DFT results

Formula, Space group, System, Functional, Remark, Result
delta-GaSe, P63mc, self-trapped electron, r2SCAN+rVV10, no self-trapped carrier was found, trapping energy 0.00 eV
Pb4CdSTe4, "R-3m, No. 166", P = 4 GPa, r²SCAN, -, lowest optical phonon at the zone centre (negative if imaginary) 35.67 cm⁻¹
Au3In4Bi3, "P3m1, No. 156", "point defect Cu_{Au} (next to 3 Au and 4 In), 1/9 substitution", r2SCAN+D3(BJ)-ATM, -, substitution energy 0.42 eV
filled skutterudite CeOs4As12, -, -, r²SCAN, -, elastic constant (C11) 294 GPa; elastic constant (C12) 70.8 GPa; elastic constant (C44) 89.6 GPa
GeSb2Se4, "R-3m, No. 166", -, HSE06, -, theoretical least direct gap 0.41 eV; theoretical band gap with spin-orbit coupling 0.31 eV; theoretical least direct gap with spin-orbit coupling 0.31 eV
CsNbV2O8, "P2_1/m, No. 11", -, r²SCAN, -, electron mass (along b) 2.2 m_e; electron mass (at 17° from c) 6.0 m_e; electron mass (at 17° from the normal to the bc plane) 8.4 m_e
MgLaPd2Al, I-4m2, -, r²SCAN, -, density 6.508 g/cm³; mean distance to the nearest neighbour 2.740 Å; lattice constant a 4.183 Å; lattice constant c 11.76 Å; mean distance from the Al site to its 8 nearest neighbours 2.783 Å
YInSc2Te2, "P4mm, No. 99", -, HSE06, doubtful: the cell and its end members may not have kept one structure, energy of mixing from YScTe and InScTe in the P4/nmm structure 77.51 meV/atom
AgScSe2, "R-3m, No. 166", -, PBEsol, -, lowest optical phonon at the zone centre (negative if imaginary) 56.45 cm⁻¹
AlSiSe3, P-31m, -, r2SCAN+rVV10 shifted to the HSE06 gap, -, refractive index at 589 nm (across c) 3.04; refractive index at 589 nm (along c) 2.55
Ta5N6, "P6_3/mcm, No. 193", -, r²SCAN, -, reflectance (450 nm) 46 %; reflectance (550 nm) 46 %; reflectance (633 nm) 49 %; reflectance (650 nm) 50 %
h-yttrium indium oxide, -, point defect V_{O}, "the study of a defect (r2SCAN, against HSE06's band edges)", -, mid-gap formation energy of an O vacancy at the oxygen-poor limit -0.27 eV
ScAu3Al, C2/m, -, r²SCAN, -, density 12.6 g/cm³
CaLaAgSeTe2, "Cmcm, No. 63", in the unit cell of SrLaAgSeTe2, r²SCAN, without LO-TO splitting, top optical phonon 153 cm⁻¹
InSbSe2, "C2/c, No. 15", -, r²SCAN, -, density 5.926 g/cm³; mean distance to the nearest neighbour 2.712 Å; lattice constant a 17.59 Å; lattice constant b 3.819 Å; lattice constant c 6.804 Å; β of the conventional cell 104.7 °
BaAu2GeSe2S2, C2, -, HSE06 + SOC, -, "undoped Seebeck coefficient (best conducting, 900 K) 216 μV/K; undoped Seebeck coefficient (second, 900 K) -68 μV/K; undoped Seebeck coefficient (third, 900 K) -512 μV/K"
Rb2LiCeF6, Fm-3m, -, r2SCAN+U, -, energy of formation -3.55 eV per atom
Pt2Ge3, "P6_3/mmc, No. 194", -, r²SCAN, -, states at the Fermi level per eV per atom of its element (Pt 5d) 0.23; states at the Fermi level per eV per atom of its element (Ge 4s) 0.085; states at the Fermi level per eV per atom of its element (Ge 4p) 0.28
Cs3AgTe2O8, "P-3m1, No. 164", -, r²SCAN, -, electron mass (in the ab plane) 0.46 m_e; electron mass (along c) 0.54 m_e
Pt (platinum), -, "point defect Mg_{Pt}, 1/27 substitution", LDA, -, density of states within about 0.4 eV of the Fermi level 1.357 states/eV per atom
BaMoO4 (barium molybdate), "P2_1/m, No. 11", point defect Co_{Mo}, r2SCAN with HSE06 band edges, -, zero phonon line (electron capture at charge 0) 3.04 eV; relaxation energy (electron capture at charge 0) 0.79 eV; mean phonon energy (electron capture at charge 0) 64 meV; classical barrier to nonradiative capture (electron capture at charge 0) 1.61 eV; emission peak if radiative (electron capture at charge 0) 2.25 eV; emission width at 300 K (electron capture at charge 0) 0.58 eV
Zr3Pd2Zn, P4mm, -, r²SCAN, -, "electrons per atom (filled shells, Zr 4d) 3.1; band centre from the Fermi level (filled shells, Zr 4d) -1.77 eV; electrons per atom (filled shells, Pd 4d) 9.3; band centre from the Fermi level (filled shells, Pd 4d) -3.59 eV; electrons per atom (filled shells, Zn 3d) 9.9; band centre from the Fermi level (filled shells, Zn 3d) -7.44 eV"
AgAu4In, "Cmmm, No. 65", -, r²SCAN, -, mean interband ε2 from 800 to 2500 nm 23
SmBS3, "Pna2_1, No. 33", -, r²SCAN, 4f levels left out, energy above hull 0.0 meV/atom; density 4.30 g/cm³